Calculated properties

When AgCa2In (Fm-3m) is calculated with r2SCAN, the unit-cell volume (Z = 4) is 428.5 Å³ and the volume per atom is 26.78 Å³.